Simulation summary

FrAuPo (space group Pmma, No. 51) / r2SCAN+rVV10 / electron effective mass along a 0.14 m_0 / electron effective mass me* along the b direction 0.45 m_0 / electron effective mass along c 0.61 m_0
BiKrF7 (space group P21/c) / r2SCAN+rVV10 / magnitude of CQ(Kr) 1055 MHz / maximum krypton nuclear quadrupole resonance (NQR) frequency 176 MHz
Sc2Pd2Pb (space group P4/mbm) / HSEsol+SOC / electronic density of states near the Fermi level (within about 0.4 eV) 0.387 states/eV per atom
Ag3Mg2RuO6 (space group C2/m) / r2SCAN meta-GGA / maximum spin moment within an atomic sphere 1.61 μ_B
Cd2ZnS3 (space group Imm2, No. 44), start: r²SCAN, carriers: holes / G0W0@r2SCAN / mh* (G0W0, lightest direction) 0.42 m_0 / maximum directional hole effective mass (G₀W₀) 1.84 m_0 / hole DOS effective mass (G0W0) 1.06 m_0 / assured hole density-of-states effective mass (G0W0) 1.06 m_0 / G₀W₀ valence-band complexity factor 1.7 / assured Nv*K* for holes from single-shot GW 1.7
Y5Ga2Si2 (space group Cmce, No. 64) / r2SCAN meta-GGA / imaginary dielectric function ε2 (interband only) at 3 eV 10 / imaginary dielectric function ε2 (interband only) at 5 eV 7.7
Ir(001) on Ni2B(101) (CuAl2 structure) / r2SCAN+rVV10 / separation work 4.99 J/m^2 / interfacial work of adhesion (bounded above by 2γ of the metal) 4.99 J/m^2 / Young contact angle θY 66 ° / equilibrium interfacial distance d0 1.59 Å
MgO (space group P3m1, No. 156) / r2SCAN meta-GGA / distance to the convex hull 129 meV/atom / atomization energy per atom 5.12 eV atom⁻¹ / crystal density 2.82 g/cc; vs expt.: MgO (Fm-3m): cohesive energy 1000 kJ/mol (enthalpy of atomization); MgO (magnesia, Fm-3m): density 3.58 g/cm³
Na3Ba3Sb2Bi (space group P-62m, No. 189), applied [11-20]–[0001] shear of +1.2% / r2SCAN meta-GGA / mh* (harmonic average over directions) 0.283 m_0 / elastic strain energy 0.385 meV/atom / shearing stress (τ) 0.283 GPa
Sr6P3O (space group Cmc21) / r2SCAN+rVV10 / Fermi-level DOS projected onto Sr 4d orbitals (per eV per Sr atom) 0.25 / Fermi-level DOS projected onto P 3p orbitals (per eV per P atom) 0.084 / Fermi-level DOS projected onto O 2p orbitals (per eV per O atom) 0.029
Eu2ZnNiO6 (space group P21/c) / r2SCAN+U shifted to the HSE06 gap / long-wavelength refractive index 2.58 / high-frequency dielectric constant 6.66 / real part of the complex refractive index at 589 nm 2.82 / long-wavelength refractive-index anisotropy 0.055 / optical anisotropy Δn (589 nm) 0.083 / direct optical absorption onset E_onset at 1 μm⁻¹ 2.77 eV
Ti3Pt3Ge2Si (space group P3m1) / GGA-PBEsol / long-wavelength index of refraction (isotropic average) 4.331
EuReN3 (space group C2/c, No. 15) / r2SCAN meta-GGA / average atomic basin volume of europium from Bader analysis 17.5 Å³ / average atomic basin volume of rhenium from Bader analysis 13.3 Å³ / average atomic basin volume of nitrogen from Bader analysis 16.1 Å³
56.5Ta2O5–17.6Al2O3–11.1Nb2O5–14.8SiO2 glass (mol%) / r2SCAN+rVV10 (remark: a learned potential made the glass) / harmonic cV at 100 K 0.145 J g⁻¹ K⁻¹ / harmonic cV at 150 K 0.216 J g⁻¹ K⁻¹ / harmonic cV at 200 K 0.273 J g⁻¹ K⁻¹ / harmonic cV at 250 K 0.317 J g⁻¹ K⁻¹ / harmonic cV at 300 K 0.351 J g⁻¹ K⁻¹ / harmonic cV at 400 K 0.397 J g⁻¹ K⁻¹
ErBe13 (space group Fm-3c) / r2SCAN meta-GGA / elastic stiffness constant C11 313 GPa / elastic stiffness constant C12 16.3 GPa / elastic stiffness constant C44 124 GPa
RuCu3Al3 (space group R3m, No. 160) / HSE06 hybrid DFT / electronic density of states near the Fermi level (within about 0.2 eV) 0.325 states/eV per atom
Sc2ZrPdPt2 (space group C2/c, No. 15), -1% isotropic strain within the (001) plane / GGA-PBEsol / average volume per atom 18.1 Å³ per atom
CrRh2Te4 (space group C2/m, No. 12), inner-shell 2p electrons of Cr atoms, reference: chromium, in space group 229 / r2SCAN meta-GGA / Fermi-referenced EB 573.12 eV / shift in binding energy -1.14 eV / initial-state contribution to the core-level shift -1.39 eV / final-state screening contribution to the chemical shift 0.25 eV
Pd3Pt3Sn2 (space group Pmmm) / r2SCAN meta-GGA / free-carrier plasma frequency 2.10 eV / rms band velocity at the Fermi level 3.45 ×10⁵ m/s / resistivity–mean free path product (ρλ) 42.0 ×10⁻¹⁶ Ω m² / minimum unscreened plasma frequency 1.86 eV / largest intraband plasma frequency 2.29 eV / product of bulk resistivity and mean free path (ρ0λ) along the optimal axis 33.2 ×10⁻¹⁶ Ω m²
C6H11N7O4 (space group P-1) / r2SCAN+rVV10 / elastic stiffness constant C11 25.4 GPa / elastic stiffness constant C12 8.3 GPa / elastic stiffness constant C13 14.6 GPa / elastic stiffness constant C22 80.6 GPa / elastic stiffness constant C23 24.3 GPa / elastic stiffness constant C33 90.4 GPa
YbGa5 (space group I4/mmm, No. 139) / r2SCAN meta-GGA / Ga–Ga nearest-neighbor distance 2.41 Å / Yb–Ga nearest-neighbor distance 3.23 Å
Tl3Sc2VSe6 (space group C2/m, No. 12) / r2SCAN+rVV10 / net spin moment 0.17 μ_B/atom
La2Mg3Ru2 (space group C2/m, No. 12) / r2SCAN meta-GGA (remark: elastically unstable) / crystal density 5.57 g/cc
SiSe2(010) on Sr3P4(100), lattice match 3 / r2SCAN+rVV10 / shortest interatomic distance across the interface 2.17 Å
Sr2GaRuO6 (space group C2/m, No. 12) / r2SCAN shifted to the HSE06 gap / calculated optical absorption onset relative to Eg 0.52 eV / direct optical absorption onset E_onset at 10 μm⁻¹ 2.96 eV / α_dir(589 nm) 0.00 per μm / maximum theoretical PV efficiency for a 0.5-micrometer-thick absorber (direct absorption only) 7.3 %
Y2Sc3 (space group I4/mmm) / r2SCAN meta-GGA / absorption cross section per unit volume of a small sphere in water from 400 to 700 nm 25 μm²/μm³ / absorption cross section per unit volume of a small sphere in water from 700 to 1350 nm 6.2 μm²/μm³
Zr3PSe3 (space group P2_1/m, No. 11) / r2SCAN meta-GGA / free-carrier plasma frequency 2.99 eV / rms band velocity at the Fermi level 4.61 ×10⁵ m/s / resistivity–mean free path product (ρλ) 27.4 ×10⁻¹⁶ Ω m² / minimum unscreened plasma frequency 1.20 eV / largest intraband plasma frequency 4.02 eV / product of bulk resistivity and mean free path (ρ0λ) along the optimal axis 17.3 ×10⁻¹⁶ Ω m²
Hf2Ti3Fe2 (space group C2/m, No. 12) / r2SCAN meta-GGA / net spin moment 0.00 μ_B/atom
ZrMo2N4 (space group Cc) / r2SCAN meta-GGA / average volume per atom 11.4 Å³ per atom
Zn4SiGe3O12 (space group Cm, No. 8), +2% isotropic strain within the (010) plane / GW (G0W0@PBEsol) / calculated electronic band gap 5.22 eV
AgInF4 (space group Cmmm, No. 65) / r2SCAN meta-GGA / distance to the convex hull 60 meV/atom / atomization energy per atom 3.68 eV atom⁻¹ / crystal density 5.14 g/cc
Cu2AuAlSe4 (space group I-42m, No. 121) / r2SCAN meta-GGA / magnitude of CQ(Al) 1.99 MHz / maximum aluminum nuclear quadrupole resonance (NQR) frequency 0.597 MHz / EFG Vzz (Se) 7.53 ×10²¹ V/m² / electric field gradient asymmetry η at the selenium nucleus 0.97